First-principles data

Formula; Space group; Theory; Remark; Result
hexagonal CoCsCl3; P6_3/mmc; DFT-PBE; other calculations of this phase find no net moment; magnetic moment per formula unit 3.0 μB
tetragonal AgNaF4; I4/mcm; r²SCANh; -; magnetic moment per formula unit 0.00 μB
tetragonal Hf2SbAs; P-4m2; DFT (r2SCAN); -; magnetic moment per formula unit 0.00 μB
tetragonal PdFeKF6; P4mm; hybrid DFT (HSE06); -; magnetic moment 0.00 μB per formula unit
tetragonal RuCo2Zr3Sb3; I-4m2; DFT (LDA); -; magnetic moment per formula unit 0.00 μB
orthorhombic PtVSi; Pnma; PBEsol+SOC; not the ground state; total magnetic moment 0.89 μB/formula unit
NaNdSe2; Fd-3m; DFT-PBE; 4f moments left out; magnetic moment per formula unit 0.00 μB
hexagonal InPtYb; P-62m; DFT (r2SCAN); -; total spin moment per formula unit 0.00 μB
CuAu-I-type MnPt; -; SCAN; -; net moment 0.00 μB/formula unit
monoclinic Ti4HfN4; Cm; r²SCAN+rVV10; -; total magnetic moment 0.00 μB per formula unit
tetragonal Al5Ir4Mn; P4/mmm; DFT (r2SCAN); other calculations of this phase find no net moment; magnetic moment per formula unit 2.15 μB
cubic GaZnTiCa; F-43m; r²SCAN+SOC; another spin order may be lower; total magnetic moment 1.34 μB per formula unit
monoclinic HfSe2S; P2_1/m; r²SCAN+rVV10; -; net magnetic moment 0.00 μB/formula unit
KNiAsO4; R-3; DFT-PBE; -; magnetic moment per formula unit 0.00 μB
cubic PdFe4Cr; F-43m; DFT (r2SCAN); -; magnetic moment 7.29 μB/formula unit
half-Heusler PtMnSb; -; DFT-PBEsol; -; magnetic moment 4.01 μB/formula unit